Task: estimate the DFT-r2SCAN result for ZnIrFe (Cmcm).
Answer: unit-cell volume 159.5 Å³ and number of atoms in the cell 12

Task: estimate the PET-OMat-S (machine-learned potential) result for IrNi6Ag (P4/mmm).
Answer: unit-cell volume 97.09 Å³ and number of formula units Z 1

Q: What does r2SCAN+rVV10 give for cuprous iodide (P$\bar{4}$3m)?
A: The unit-cell volume (8 atoms) is 207.0 Å³.

Task: estimate the DFT-HSE06 result for Co2PtNiAl2 (P4mm) (remark: doubtful: the cell isn't fully relaxed).
Answer: unit-cell volume 74.10 Å³ and number of atoms in the cell 6

Task: estimate the DFT-r2SCAN result for Al$_2$MoTi$_3$ (P$\bar{3}$m1).
Answer: unit-cell volume 95.62 Å³ and number of formula units Z 1

Q: What does DFT-r2SCAN give for BiGa$_4$In$_{12}$P$_{15}$ (I$\bar{4}$3m)?
A: The unit-cell volume is 1598 Å³ and the number of atoms in the cell is 64.

Task: estimate the DFT-PBEsol result for CuPdSe$_4$ (P2/m).
Answer: unit-cell volume 114.5 Å³, number of formula units Z 1 and volume per atom 19.08 Å³

Task: estimate the DFT-r2SCAN result for YTlP$_2$S$_6$ (P2$_1$).
Answer: unit-cell volume 481.6 Å³ and number of atoms in the cell 20

Task: estimate the DFT-PBE result for NbZrSr$_2$O$_6$ (P4/mmm).
Answer: unit-cell volume 139.7 Å³, number of atoms in the cell 10 and volume per atom 13.97 Å³

Q: What does DFT-r2SCAN give for ZrHfGe$_2$O$_8$ (Cmmm)?
A: The unit-cell volume is 264.8 Å³ and the number of formula units Z is 2.

Q: What does DFT (LDA) give for ScRuGe (P-62m)?
A: The unit-cell volume is 138.2 Å³ and the number of formula units Z is 3.

Q: What does rev-vdW-DF2 give for ZnPb2HfO5 (P3m1)?
A: The unit-cell volume (Z = 1) is 143.5 Å³.

Q: What does vdW-DF3-opt2 give for holmium mononitride (Fm$\bar{3}$m)?
A: The unit-cell volume (8 atoms) is 113.5 Å³.

Q: What does MACE-MPA-0 (machine-learned potential) give for Mo$_3$Cr$_3$Si$_2$ (R32)?
A: The unit-cell volume (hexagonal axes) is 317.4 Å³ and the number of formula units Z is 3.

Q: What does DFT (LDA) give for MgCa$_3$ (P6$_3$/mmc)?
A: The unit-cell volume is 263.9 Å³ and the number of atoms in the cell is 8.

Q: What does r2SCAN+rVV10 give for Bi2SbSe4 (C2/m)?
A: The unit-cell volume (14 atoms) is 420.7 Å³.